First-principles data

With G0W0 from r2SCAN, we obtain for Y₂MoO₆ (I4̄2m) a calculated difference between the direct and fundamental G0W0 band gaps without excitonic effects of 0.21 eV.
With G0W0 from r2SCAN, we obtain for thorium nitride iodide (ThNI) (P4/nmm) a calculated difference between the direct and fundamental G0W0 band gaps without excitonic effects of 0.15 eV.